First-principles data

| Compound | Symmetry | Theory | Remark | Result |
|---|---|---|---|---|
| Ba3 Fe2 O9 Ti1 | P-3m1 | r2SCAN+U | - | magnetic moment 8.10 μB per formula unit |
| CoZn | Pmmn | WC | another spin order may be lower | net moment per formula unit 1.22 μB |
| Cd2ZnAlSi2As5Se | P1 | HSEsol | - | magnetic moment per formula unit 0.00 μB |
| Cl6 Cr1 V1 | R3 | rev-vdW-DF2 | another spin order may be lower | magnetic moment 1.00 μB/formula unit |